Hf2ON2 (space group I4/mmm), interstitial Hf
functional: r2SCAN with HSE06 band edges
remark: further charges may be stable
transition level ε(0/+1) measured down from the CBM: 0.04 eV

monoclinic TiV₆Al₂ (space group C2/m)
functional: DFT-r2SCAN
modulus of rigidity (G): 70.9 GPa
Young's modulus of elasticity: 179 GPa
Poisson's coefficient ν: 0.27
calculated density: 5.17 g/cm3
K: 127 GPa
universal anisotropy index A^U: 0.75

tetragonal U₂Mo (space group I4/mmm)
functional: DFT-PBEsol
calculated electronic band gap: 0.00 eV

tetragonal VP₂ (space group I4/mcm)
functional: DFT-r2SCAN
mean combined spin moment of each V atom and the polarization it induces: 0.87 μ_B

triclinic Ni₃(AsO₄)₂ (space group P-1)
functional: r2SCAN+U
asymptotic Curie temperature: -52 K

cubic RhZnCu₄ (space group F-43m)
functional: HISS
minimum optical phonon frequency ω_min at the Γ point (imaginary modes negative): 10.97 1/cm

tetragonal CaRh₂Zn₂ (space group P4/mbm)
functional: DFT-r2SCAN
colour parameter L*: 75
CIE 1976 a* coordinate: 3
CIELAB b*: 3
C* (CIELAB color): 4

interface between a-Sr₂Y₂O₅ and 4H-SiC
functional: r2SCAN with hybrid band edges
remark: a learned potential made the glass; this method failed a lab check: barrier for electrons
CBO (barrier for electrons): -0.143 eV